First-principles data

B27 YCu was studied in r2SCAN, where its mean energy of a set of vacancies equals 1.60 eV. Within r2SCAN+U+rVV10, (VO)2F4·3H2O (space group C2/c) is found to have an isochoric specific heat at 298 K of 0.950 J/(g K). Within r2SCAN, Ba2AuSi2 (space group No. 12) is found to have an elastic constant (C44) of 31.3 GPa, an elastic constant (C55) of 25.2 GPa, an elastic constant (C66) of 20.3 GPa, an elastic constant (C15) of 1.3 GPa, an elastic constant (C25) of -0.6 GPa and an elastic constant (C35) of 5.7 GPa. Within HSE06, a S_O-Ag_Zn pair in wurtzite ZnO (remark: the host may rearrange around S_O(+2)) is found to have a binding energy (positive if they attract) (Ag_Zn(+1) + S_O(+2) → Ag_Zn–S_O(+3)) of 2.39 eV. Rb2Si2O5 (space group No. 15) was studied in r2SCAN, where its net moment equals 0.00 μB per atom. V_O in SrHfO3 (space group No. 62) (site 4c at 0.48 0.25 0.57) was studied in DD-RSH-CAM (remark: further charges may be stable), where its zero phonon line (hole capture at charge +1) equals 4.41 eV, its relaxation energy (hole capture at charge +1) equals 1.09 eV, its mean phonon energy (hole capture at charge +1) equals 54 meV, its lower bound on the Huang Rhys factor (hole capture at charge +1) equals 20.1, its classical barrier to nonradiative capture (hole capture at charge +1) equals 2.51 eV and its emission peak if radiative (hole capture at charge +1) equals 3.32 eV. SrMgGe (space group No. 62) was studied in r2SCAN, where its hole mass (along a) equals 0.38 m_e, its hole mass (along b) equals 0.43 m_e and its hole mass (along c) equals 0.52 m_e. Within r2SCAN, a self-trapped electron in anatase (TiO2) (remark: no self-trapped carrier was found) is found to have a trapping energy of 0.00 eV. Within r2SCAN, RhGeTe (space group No. 61) is found to have a bulk modulus of 119 GPa. LaHgHfBi3 (space group P21/m) was studied in PBEsol, where its lowest optical phonon at the zone centre (negative if imaginary) equals 33.46 cm⁻¹. The (01-12) surface of rhombohedral CoZrF6 (space group R-3) (ending in half a plane of F over 2 F and CoZr, from the bulk band edges) was studied in r2SCAN+U, where its surface ionization energy equals 8.09 eV. Within PET-OMAD-S (machine-learned potential), ordered Zr2Al0.5Ga0.5 (space group No. 97) is found to have an energy of formation of -0.41 eV per atom. Within r2SCAN+rVV10, In2VTe4 (space group No. 164) is found to have a vibrational free energy (50 K) of 21 meV/atom, a vibrational free energy (100 K) of 14 meV/atom, a vibrational free energy (200 K) of -14 meV/atom, a vibrational free energy (298 K) of -53 meV/atom, a vibrational free energy (600 K) of -217 meV/atom and a vibrational free energy (1000 K) of -495 meV/atom. Cu3AsTe2Se2 (space group C2) was studied in r2SCAN+D3(BJ)-ATM, where its volume equals 23.5 Å³ per atom. OsGa2 (space group No. 70) was studied in r2SCAN, where its energy above hull equals 60 meV/atom, its cohesive energy equals 4.80 eV/atom, its density equals 12.92 g/cm³ and its formation energy with spin-orbit coupling equals -0.177 eV/atom. Within r2SCAN, Ca3Pd2 (space group No. 148) is found to have an interband ε2 (0.5 eV) of 70, an interband ε2 (0.75 eV) of 48, an interband ε2 (1 eV) of 34, an interband ε2 (1.25 eV) of 26, an interband ε2 (1.5 eV) of 17 and an interband ε2 (2 eV) of 8.6.